Np3PbCs3S8 in R-3m, No. 166 | r2SCAN+rVV10 | mean atoms-in-molecules (AIM) charge on Cs 0.81 e | mean atoms-in-molecules (AIM) charge on Pb 1.02 e | mean atoms-in-molecules (AIM) charge on Np 2.00 e | mean atoms-in-molecules (AIM) charge on S -1.18 e
Zn5Ir2RhMg2 in P4/mbm, No. 127 | DFT-r2SCAN | mean atoms-in-molecules (AIM) charge on Mg 1.59 e | mean atoms-in-molecules (AIM) charge on Rh -0.55 e | mean atoms-in-molecules (AIM) charge on Ir -1.73 e | mean atoms-in-molecules (AIM) charge on Zn 0.17 e
Fe2CaSi3 in Cmcm, No. 63 | DFT-r2SCAN | mean atoms-in-molecules (AIM) charge on Ca 1.35 e | mean atoms-in-molecules (AIM) charge on Fe -0.31 e | mean atoms-in-molecules (AIM) charge on Si -0.25 e
VCrP in Ima2 | DFT-r2SCAN | mean atoms-in-molecules (AIM) charge on V 1.07 e | mean atoms-in-molecules (AIM) charge on Cr 0.46 e | mean atoms-in-molecules (AIM) charge on P -1.53 e
Ba5Ge2Si in I4/mcm, No. 140 | DFT-r2SCAN | mean atoms-in-molecules (AIM) charge on Ba 1.09 e | mean atoms-in-molecules (AIM) charge on Ge -1.60 e | mean atoms-in-molecules (AIM) charge on Si -2.23 e
Pu6PaO12 in R-3, No. 148 | r2SCAN+U | mean atoms-in-molecules (AIM) charge on Pa 2.90 e | mean atoms-in-molecules (AIM) charge on Pu 2.18 e | mean atoms-in-molecules (AIM) charge on O -1.33 e
InIr2U2 in P4/mbm, No. 127 | DFT-r2SCAN | mean atoms-in-molecules (AIM) charge on U 1.48 e | mean atoms-in-molecules (AIM) charge on Ir -1.47 e | mean atoms-in-molecules (AIM) charge on In -0.02 e
Cu3Na3P2 in R-3m, No. 166 | DFT-r2SCAN | mean atoms-in-molecules (AIM) charge on Na 0.83 e | mean atoms-in-molecules (AIM) charge on Cu -0.03 e | mean atoms-in-molecules (AIM) charge on P -1.21 e
MnGa2AlSe6 in C2/c | DFT-r2SCAN | mean atoms-in-molecules (AIM) charge on Mn 1.20 e | mean atoms-in-molecules (AIM) charge on Ga 1.10 e | mean atoms-in-molecules (AIM) charge on Al 2.23 e | mean atoms-in-molecules (AIM) charge on Se -0.94 e
SrSbSe2F in P4/nmm, No. 129 | r2SCAN+rVV10 | mean atoms-in-molecules (AIM) charge on Sr 1.62 e | mean atoms-in-molecules (AIM) charge on Sb 1.01 e | mean atoms-in-molecules (AIM) charge on Se -0.88 e | mean atoms-in-molecules (AIM) charge on F -0.86 e
Cs2TiO2S in Cmcm | DFT-r2SCAN | mean atoms-in-molecules (AIM) charge on Cs 0.81 e | mean atoms-in-molecules (AIM) charge on Ti 2.15 e | mean atoms-in-molecules (AIM) charge on O -1.26 e | mean atoms-in-molecules (AIM) charge on S -1.26 e
W6V3Ta2 in C2/m, No. 12 | DFT-r2SCAN | mean atoms-in-molecules (AIM) charge on Ta 0.21 e | mean atoms-in-molecules (AIM) charge on V 0.71 e | mean atoms-in-molecules (AIM) charge on W -0.43 e